K2GeTe3 (space group P-1) / G0W0 with spin-orbit coupling / calculated E_gap: 1.83 eV
LiCoCrO3(PO4) (space group P1) / r²SCAN+U (remark: the magnetic order is undecided) / magnetic moment: 0.27 μB/atom
ScFe6Sn2Ge2 (space group R-3m) / DFT-r2SCAN / calculated density: 7.62 g cm⁻³ / energy relative to competing phases: 95 meV per atom / E_coh: 4.31 eV per atom / electronic DOS g(E_F): 0.44 per eV per atom
UMoO6 (space group P-1) / r²SCAN+rVV10 / calculated E_gap: 1.57 eV
CaMg2Bi2 (space group P-3m1) / DFT (LDA) (remark: doubtful) / effective mass of electrons: 0.27 m_0
HfSeTe, nanosheet, bilayer, parallel stacking, Te over Hf / optB88-vdW / near-Fermi-level density of states (DOS, window half-width ≈ 0.2 eV): 0.211 states/eV per atom
L12 ScAl3 (space group Pm-3m) / DFT-r2SCAN / electron-phonon resistivity at 300 K: 6.3 μΩ·cm
Li2PtCd2 (space group R-3m) / DFT-r2SCAN / calculated density: 8.56 g cm⁻³ / energy relative to competing phases: 10 meV per atom / E_coh: 2.62 eV per atom / electronic DOS g(E_F): 0.32 per eV per atom
Fe2CoRhIr2 (space group P-3m1), double counting: fixed, kelvin: 600 / PBEsol+DMFT at 600 K with a fixed double counting, paramagnetic / PM-state E_gap (DMFT): 0.0 eV / max. long-lived local moment m_z (DMFT, PM phase): 2.6 Bohr magnetons / maximum DMFT instantaneous local moment √⟨m_z²⟩: 2.86 Bohr magnetons
Rb3LaI2Br4 (space group R-3m) / HSEsol / calculated E_gap: 4.27 eV
Ba2YbBiO6 (space group R-3) / DFT-r2SCAN / E_form: -2.57 eV per atom
Rb2CaH4 (space group I4/mmm), gap: HSE06, wavelength: 589, thickness: 500 / r²SCAN with independent particles and HSE06's gap, at long wavelengths / index of refraction n(λ → ∞) at the independent-particle level: 1.64 / long-wavelength birefringence in the independent-particle approximation: 0.002
TbCuSi (space group P6_3/mmc) / DFT-PBEsol / calculated density: 7.66 g cm⁻³ / electronic DOS g(E_F): 0.41 per eV per atom
ZnTe, ε_biax = -1.5% in the (110) plane, all other strains zero / bond-order (force field) / strain energy: 5.386 meV per atom / mean biaxial stress (tension positive): -2.191 GPa
ZrSi3O8 (space group C2/m) / DFT (LDA) / harmonic mean of the directional hole effective masses: 1.575 m_0
WTaGe2Si2 (space group P4/mmm) / DFT-PBEsol / calculated density: 10.75 g cm⁻³ / mean NN distance: 2.646 Å / a: 3.272 Å / c: 8.164 Å / avg. NN distance at the Ta site (10 neighbors): 2.723 Å
Re2Al (space group I4/mmm) / DFT-PBE / calculated density: 15.29 g cm⁻³ / energy relative to competing phases: -49 meV per atom / E_coh: 6.62 eV per atom / electronic DOS g(E_F): 0.48 per eV per atom
RbSrBr3 (space group Pnma) / r²SCAN+U ΔSCF, scaled to measurement / predicted lowest 4f → 5d excitation energy of Eu²⁺: 3.05 eV
LiSr2TcH6 (space group Fm-3m) / the Bethe-Salpeter equation (on r²SCAN's bands) / S_1 exciton binding energy (BSE): 0.898 eV / energy spacing from the lowest singlet exciton (S_1) to the first nondark one: 703 meV / singlet–triplet energy gap ΔE_ST: 244.0 meV
cubic ScF3 / DFT-r2SCAN / calculated density: 2.57 g cm⁻³ / energy relative to competing phases: -4213 meV per atom [measured: density = 2.5 g/cm³]
NaMo6S8 (space group P-1) / DFT-r2SCAN / magnetic moment: 0.00 μB/atom
TiS2 (space group P-3m1) / optB88-vdW / E_form: -1.64 eV per atom [measured: formation enthalpy = -407.1 kJ/mol (298 K)]
LiBiZr2O6 (space group P4/mmm) / MACE-MPA-0 (machine-learned potential) / lowest zone-center optical phonon frequency (negative if imaginary): -245.6 cm^-1
MoO3 (space group P2_1) / r²SCAN, of the electrons alone, at long wavelengths / birefringence: 0.354 / refractive index: 2.326 [measured: MoO3 (Pnma): refractive index = 2.3]